cubic GeTe(100)/PdSe2(001) junction | r2SCAN+rVV10 with HSE06 band edges | valence offset (film less substrate): 0.28 eV